Calculated properties

Crystal	Symmetry	Theory	Refractive index at long wavelengths	Electronic permittivity	Refractive index at 589 nm	Birefringence at long wavelengths	Birefringence at 589 nm	Onset of direct absorption at 1 per μm [eV]
ZnBeTe$_2$	Pmc2$_1$	r2SCAN+rVV10 shifted to the HSE06 gap	2.66	7.10	2.85	0.041	0.050	3.11
Cs$_3$Sn$_2$Br$_7$	I4/mmm	r2SCAN+rVV10 shifted to the HSE06 gap	2.23	4.99	2.47	0.268	0.236	1.30